[HSE06 with spin-orbit coupling] orthorhombic cesium mercury iodide CsHgI₃ (Pmm2, orthorhombic): E_g (HSE06+SOC) = 1.97 eV, VB-edge spin splitting Δ_v from HSE06 = 13 meV, α_R (VBM, HSE06) = 0.48 eV Å, HSE06 share of the spin texture along one axis near the VBM = 100 %, overall weight of one spin axis in the VB-edge spin texture with the HSE06 hybrid functional = 100 %, conduction-band-edge spin splitting calculated with HSE06 = 11 meV
[r2SCAN+rVV10] monoclinic K₂SnH₂S₃ (Cm, monoclinic): net magnetization = 0.00 μB per atom
[DFT-PBEsol] L12 ScGa₃, (111) biaxial strain, ε = -0.75% (remark: doubtful): ⟨v_F⟩ = 6.126 10⁵ m/s
[r2SCAN+rVV10] orthorhombic cadmium aluminum telluride CdAl₂Te₄ (I222, orthorhombic): crystal density = 4.86 g/cc, cohesive energy (E_coh) = 3.17 eV atom⁻¹ [observed: CdAl2Te4 (tetragonal): density = 5.1 g/cm³ (experimental density)]
[DFT-r2SCAN] triclinic chromium fluoride Cr₂F₇ (P1̄, triclinic) (remark: the magnetic order is undecided): maximum local magnetic moment = 1.93 Bohr magnetons, net magnetization = 0.00 T, ferromagnetic stabilization energy relative to the lowest competing magnetic order = -4 meV per magnetic atom
[DFT-r2SCAN] W2Mo (I4/mmm): ρ(300 K) = 5.5 uOhm cm
[PBE+U] GdNi4Ga4Al4 (I4/mmm): highest spin magnetic moment among all atomic sites = 6.920 Bohr magnetons
[PBEsol+DMFT at 600 K with a fixed double counting] ZrCoSn (P-62m), double counting: fixed, kelvin: 600: spectral weight on magnetic ions normalised to the total at the poorer edge of the DMFT energy gap, assigned 0 if there is no gap or a broad band sets it = 0.0 %
[DFT-PBEsol] orthorhombic titanium iron oxide TiFeO₄ (C222, orthorhombic), [110] axis strained uniaxially by +1.5%: calculated E_gap = 0.00 eV
[r2SCAN+rVV10] rhombohedral Zr₄P₃Te₂ (R3̄m, rhombohedral), wavelength: 633, thickness: 10: C* value in CIELAB colour space = 2, flat-surface absorptance averaged over the solar spectrum = 48 %, visible light transmittance of a film 10 nm thick = 35 %, photon-energy span of the hyperbolic band = 0.30 eV, polarised reflectance contrast ΔR at 633 nm = 5 points
[r2SCAN+rVV10] monoclinic tantalum triselenide (TaSe₃) (P2₁/m, monoclinic): spin polarization of the current (negative for minority spin) = 0.0 %, rms Fermi velocity = 2.42 10⁵ m/s, lowest Drude plasma frequency in any crystal direction = 0.65 eV, bulk resistivity times mean free path, ρ_0λ = 115.9 10⁻¹⁶ Ω m², minimum ρλ over the transport axes = 63.6 10⁻¹⁶ Ω m², resistivity times electron mean free path along the axis where the product is largest = 225.0 10⁻¹⁶ Ω m²
[r2SCAN+U+rVV10] tetragonal potassium lithium iron chloride K₂LiFeCl₆ (I4/mcm, tetragonal): crystal density = 2.52 g/cc